| Crystal | Space group | System | Theory | Remark | Result | lab value |
|---|---|---|---|---|---|---|
| MnF<sub>3</sub> | Pm-3m | - | r2SCAN | - | largest atomic magnetic moment 3.37 Bohr magnetons; μ_0M_s 0.83 T; spin polarization ratio at the Fermi energy (absolute value) 100 %; energy of the lowest non-ferromagnetic order relative to the ferromagnetic state 61 meV per magnetic atom | MnF3 (monoclinic, C2/c): ordered moment 4 μB (for Mn, neutron diffraction) |
| Ag(111)/Rb<sub>2</sub>Te(111) stack | - | - | r2SCAN+rVV10 | this method failed a lab check: work of separation | work of interfacial separation 0.412 J m⁻² | - |
| Pnma BeAl2O4(101) on P63mc AlN(11-20) | - | - | r2SCAN+rVV10 | - | work of interfacial separation 1.79 J m⁻²; shortest nearest-neighbor distance across the interface 1.60 angstrom; interface dipole -0.876 eV | - |
| SrV<sub>4</sub>O<sub>10</sub> | P-1 | - | r2SCAN+U | - | average net Bader charge per Sr atom 1.72 e; average net Bader charge per V atom 2.26 e; average net Bader charge per O atom -1.07 e | - |
| Mg5Pd10Si16 | F-43m | holes | HSE06 + SOC | - | thermoelectric power (TEP) at 900 K with doping of 1e+18 per cubic centimetre -47 uV/K; thermoelectric power (TEP) at 900 K with doping of 1e+19 per cubic centimetre -47 uV/K; thermoelectric power (TEP) at 900 K with doping of 1e+20 per cubic centimetre -45 uV/K; thermoelectric power (TEP) at 900 K with doping of 1e+21 per cubic centimetre -23 uV/K | - |
| TaNi7 | Fm-3m | -1.5% uniaxial strain along [110] | PBEsol | doubtful | magnetic moment 0.06 Bohr magnetons per atom | - |
| KSr<sub>3</sub>Hf<sub>2</sub>Nb<sub>2</sub>O<sub>12</sub> | P-4m2 | temperature: 300 | PET-OMAD, anharmonic (SCPH), static frequency at 300 K, on a structure that the potential relaxed and DFT didn't | - | static-limit frequency of the softest q = 0 optical phonon at room temperature from SCPH with a machine-learned force field -37 cm^-1 | - |
| ZnSn<sub>4</sub>SeTe<sub>4</sub> | I4mm | - | r2SCAN | - | frequency of the lowest Γ-point optical mode (negative values denote imaginary frequencies) -95.69 cm^-1 | - |